First-principles data

- BaMgO2 (P3121): PET-OMat-S (machine-learned potential) conventional cell volume 211.2 Å³, number of atoms in the cell 12, volume per atom 17.60 Å³
- AuCu3AgDy (R3m, #160): MACE-MPA-0 (machine-learned potential) unit cell volume (hexagonal axes, 18 atoms) 296.7 Å³, volume per atom 16.48 Å³
- tetragonal Mn2B (I4/mcm): DFT (r2SCAN) volume of the unit cell 111.8 Å³, number of formula units Z 4
- Nb3Bi (Pm-3n): DFT (r2SCAN) unit-cell volume 153.4 Å³, number of formula units Z 2, volume per atom 19.18 Å³